r²SCAN+D4 run on MoBrCl3 [C2/m, no. 12] (remark: the magnetic order is undecided) finished: maximum on-site magnetic moment = 0.64 μ_B, saturation magnetisation μ_0M_s = 0.09 T, energy advantage of parallel spin alignment over the best alternative arrangement = 0.0 meV per magnetic atom
HSE06 run on Mn2Te3O8 [C2/c, no. 15] finished: maximum on-site magnetic moment = 4.19 μ_B, saturation magnetisation μ_0M_s = 0.00 T, energy advantage of parallel spin alignment over the best alternative arrangement = -13 meV per magnetic atom